FeSbSe in P2_1/c, +2.4% biaxial strain in the (001) plane
functional: DFT-r2SCAN
ΔE vs. the undeformed cell: 17.36 meV/atom
mean biaxial stress (tension positive): 6.194 GPa

rhombohedral perovskite KNbO3, +2% biaxial strain in the (10-10) plane, other dimensions held
functional: DFT-PBEsol
ΔE vs. the undeformed cell: 8.218 meV/atom
mean biaxial stress (tension positive): 5.142 GPa

scheelite SrWO4 in I41/a, -0.8% uniaxial strain along [110]
functional: DFT-r2SCAN
ΔE vs. the undeformed cell: 0.323 meV/atom
uniaxial stress (+ tensile, − compressive): -0.874 GPa

MgHg3S2Te2 in R3m, +1% biaxial strain in the (0001) plane
functional: MACE-MPA-0 (machine-learned potential)
ΔE vs. the undeformed cell: 1.574 meV/atom
mean biaxial stress (tension positive): 0.790 GPa

corundum-type Mg4Ta2O9, -1.5% biaxial strain in the (0001) plane
functional: MACE-MPA-0 (machine-learned potential)
ΔE vs. the undeformed cell: 5.245 meV/atom
mean biaxial stress (tension positive): -5.118 GPa

Pb3Sn3S4Se2 in P3m1, -1% uniaxial strain along [0001]
functional: DFT (LDA)
ΔE vs. the undeformed cell: 0.426 meV/atom
uniaxial stress (+ tensile, − compressive): -0.536 GPa

TaPt5 in C2/m, +3% biaxial strain in the (001) plane
functional: EAM (force field)
ΔE vs. the undeformed cell: 8.717 meV/atom
mean biaxial stress (tension positive): 2.427 GPa

WPt2 in Immm, -0.75% uniaxial strain along [100]
functional: PET-OMAD-S (machine-learned potential)
ΔE vs. the undeformed cell: 0.905 meV/atom
uniaxial stress (+ tensile, − compressive): -2.715 GPa

Cd2LaNi in Cmcm, +1.5% uniaxial strain along [010]
functional: SevenNet-l3i5 (machine-learned potential)
ΔE vs. the undeformed cell: 0.691 meV/atom
uniaxial stress (+ tensile, − compressive): 0.648 GPa

MgCd4O5 in I-4, -0.75% uniaxial strain along [001]
functional: MACE-MPA-0 (machine-learned potential)
ΔE vs. the undeformed cell: 0.089 meV/atom
uniaxial stress (+ tensile, − compressive): -0.234 GPa

N in P6_3/mmc, +1.5% uniaxial strain along [11-20]
functional: r2SCAN+rVV10
ΔE vs. the undeformed cell: -0.137 meV/atom
uniaxial stress (+ tensile, − compressive): 0.084 GPa

In2Al2BP5 in Cm, -2.4% biaxial strain in the (010) plane
functional: GFN1-xTB (tight binding)
ΔE vs. the undeformed cell: 10.31 meV/atom
mean biaxial stress (tension positive): -3.257 GPa

CoNi7B4 in Amm2, +1% uniaxial strain along [001]
functional: SevenNet-0 (machine-learned potential)
ΔE vs. the undeformed cell: 0.699 meV/atom
uniaxial stress (+ tensile, − compressive): 2.525 GPa

wurtz-stannite Cu2ZnSiS4, +0.75% uniaxial strain along [001]
functional: DFT-r2SCAN
ΔE vs. the undeformed cell: 0.468 meV/atom
uniaxial stress (+ tensile, − compressive): 1.123 GPa

wurtzite GaP in P63mc, +1.5% biaxial strain in the (10-10) plane, other dimensions held
functional: optB88-vdW
ΔE vs. the undeformed cell: 5.139 meV/atom
mean biaxial stress (tension positive): 2.712 GPa

Ta3Ni4 in I4/mmm, -2% uniaxial strain along [100]
functional: MACE-MPA-0 (machine-learned potential)
ΔE vs. the undeformed cell: 1.905 meV/atom
uniaxial stress (+ tensile, − compressive): -2.146 GPa